DFT results

compound	symmetry	system	functional	remark	result
Pt₃Hg₅	Cmmm	on the lattice of Pt3Ag5	DFT (r2SCAN)	doubtful	electronic DOS in a window of about ±0.2 eV centered on the Fermi energy 0.263 states/eV per atom
Ruddlesden-Popper Sr₃Mn₂O₇	-	-	r²SCAN+U and PBEsol+U	-	static k value 31.8
K₆Na₃GaSb₄	P6₃/mmc	point defect Va_Na	r²SCAN+rVV10 with HSE06 band edges	further charges may be stable	no. of unpaired e⁻ (charge 0) 1; no. of unpaired e⁻ (charge -1) 0.00
RhAl₃	Cmcm	-	DFT (PBEsol)	-	bulk elastic modulus 138 GPa
AgAlSeS	I2₁2₁2₁	-	DFT (r2SCAN)	-	closest Al–S contact distance 2.27 Å; closest Al–Se contact distance 2.39 Å; closest Ag–S contact distance 2.57 Å
Li₄UO₅	I4/m	+1.5% biaxial strain in the (001) plane	N12	-	strain energy 1.494 meV per atom; average in-plane stress (tensile positive) 2.114 GPa
Rb3Sc2CrTe6	C2/m	-	r²SCAN+rVV10	-	EFG tensor eigenvalue Vzz for Sc 0.31 ×10²¹ V/m²; Sc-site field-gradient asymmetry parameter 0.21; magnitude of the Sc quadrupole coupling constant 1.64 MHz; highest-frequency Sc NQR line 0.351 MHz; EFG tensor eigenvalue Vzz for Cr -0.25 ×10²¹ V/m²; Cr-site field-gradient asymmetry parameter 0.92
CaGe₄O₉	C2	point defect Ca_Ge, site 4c at 0.22 0.29 0.32	r²SCAN with HSE06 band edges	further charges may be stable	zero-phonon transition energy for electron capture by the q = -1 defect 3.08 eV; E_rel (e⁻ capture at q = -1) 2.27 eV; avg. phonon energy (e⁻ capture at q = -1) 42 meV; classical barrier height Eb for radiationless electron capture at defect charge -1 0.07 eV